Calculated properties

r²SCAN predicts that the (11-20) wurtzite CuH surface (terminated by CuH over CuH, from the bulk band edges) has a surface electron affinity of 3.8 eV.

HSE gives the (110) stannite-type CuZn2InS4 surface (terminated by CuInS2 over S, from the bulk band edges) a surface electron affinity of 3.9 eV.

HISS gives the (110) orthorhombic Rb2RhCo2S4 surface [Fmmm] (t_film = 4.9 Å) a surface electron affinity of 2.2 eV.

MS-PBEl predicts that the (100) monoclinic Pd2SeS3 surface [P2_1] (t_film = 5.8 Å) has a surface electron affinity of 4.4 eV.

HISS predicts that the (110) surface of PaCl4 [I41/amd] (11.7 Å film) has a surface electron affinity of 4.8 eV.

r2SCAN+U gives the (010) monoclinic Ba2VO4 surface [P2_1/c] (terminated by half a layer of Ba2O2 over Ba, from the bulk band edges) (remark: The ionisation energy lies outside the usual range, so it may be wrong) a surface electron affinity of 0.4 eV.

r²SCAN gives the (01-12) rhombohedral PbPtF6 surface [R-3m] (terminated by F over 2 F, from the bulk band edges) a surface electron affinity of 6.0 eV.

In experiments on Y2O3 (Ia-3), the surface electron affinity is 1.84 eV. r²SCAN predicts that the (101) surface of Gd2S3-type Y2O3 [Pnma] (ending in Y over O, from the bulk band edges) has a surface electron affinity of 1.4 eV.

HSE predicts that the (110) tetragonal MgBeS2 surface [I-42d] (terminated by S over MgBe, from the bulk band edges) has a surface electron affinity of 2.8 eV.

TM gives the (010) surface of SrAl2TiO6 [C2/c] (11.0 Å film) a surface electron affinity of 3.9 eV.

r²SCAN predicts that the (110) chalcopyrite CuGaTe2 surface (t_film = 4.2 Å) has a surface electron affinity of 3.7 eV.

HSE predicts that the (001) surface of Cu10Hg3Zn2Sn5S20 [C2] (ending in half a plane of Hg over S, Cu, S, Sn and S, from the bulk band edges) has a surface electron affinity of 4.6 eV.

PBEsol+D3 gives a sheet of Sn2Ge2S3Se5 [Pm] (2 layers) (remark: doubtful) a surface electron affinity of 5.8 eV.

HSE gives the (001) tetragonal Hg2GeSiP4 surface [I-4] (terminated by half a layer of P over HgGe, from the bulk band edges) a surface electron affinity of 4.1 eV.

r2SCAN+U gives the (10-11) rhombohedral NiF3 surface [R-3] (terminated by F over F and Ni, from the bulk band edges) (remark: The electron affinity lies outside the usual range, so it may be wrong) a surface electron affinity of 9.4 eV.

r²SCAN predicts that the (40-1) monoclinic NiCr2Se4 surface [C2/m] (terminated by half a layer of Ni over Se, from the bulk band edges) has a surface electron affinity of 4.9 eV.